First-principles data

LaBr2 (lanthanum(II) bromide) (P6_3/mmc, #194) | HSE06 | computed single-layer band gap 1.19 eV
Sn3TeSe8 (R-3m, #166) | HSE06 | computed single-layer band gap 0.88 eV
C10H8N4O14SYb2 (C2/c) | r2SCAN+rVV10 | computed single-layer band gap 0.77 eV | computed monolayer minimum same-spin direct bandgap 0.81 eV | computed SOC-included band gap E_g of the monolayer 0.75 eV